Simulation summary

CsRbPdCuCl$_6$ [I$\bar{4}$m2] by HSE (remark: doubtful: the cell and its end members may not have kept one structure) => ΔH$_{mix}$ relative to Cs$_2$PdCuCl$_6$ (I4/mmm) and Rb$_2$PdCuCl$_6$ (I4/mmm) -8.777 meV atom⁻¹